Computed values

Tl3ZnBr5 [I4/mcm] by r2SCAN+rVV10 → cell volume 1105 Å³, number of atoms in the cell 36
BaGePd2 [Pmmn] by r2SCAN meta-GGA → cell volume 188.9 Å³, number of formula units Z 2, volume per atom 23.61 Å³
AlCdGaSe4 [I-4] by DFT-LDA → cell volume 343.1 Å³, number of formula units Z 2
Ca2O4Pt [Cmmm] by MACE-MPA-0 (machine-learned potential) → cell volume (14 atoms) 204.4 Å³
ZrRhBi [F-43m] by r2SCAN meta-GGA → cell volume (Z = 4) 263.0 Å³
Cu7Ge [Fm-3m] by r2SCAN meta-GGA → cell volume (Z = 4) 379.8 Å³, volume per atom 11.87 Å³
Ni4InSb [F-43m] by DFT (PBEsol) → cell volume (24 atoms) 327.2 Å³
CaHfO6Ru [P-31c] by r2SCAN meta-GGA → cell volume (Z = 2) 236.5 Å³, volume per atom 13.14 Å³